Computed values

VRhKS3 (No. 11)
functional: r²SCAN
cell volume V: 246.5 Å³
number of atoms in the cell: 12

zinc-blende tin monocarbide
functional: SevenNet-l3i5 (machine-learned potential)
cell volume V: 131.8 Å³
number of atoms in the cell: 8

Zr2Ge (No. 62)
functional: r²SCAN
cell volume V: 245.2 Å³
number of atoms in the cell: 12
volume per atom: 20.43 Å³

Sr3BaAsSbBr2 (No. 6)
functional: PBEsol
cell volume V: 280.0 Å³
number of formula units Z: 1

ZnNa2OTe (No. 123)
functional: r²SCAN
cell volume V (Z = 1): 89.82 Å³

In7MgSi4F24 (No. 215)
functional: PBE0
cell volume V (36 atoms): 630.4 Å³

β-CrRbCl3
functional: PBEsol
remark: not the ground state
cell volume V (20 atoms): 515.0 Å³

InCaLiF6 (No. 143)
functional: SevenNet-l3i5 (machine-learned potential)
cell volume V (Z = 1): 103.2 Å³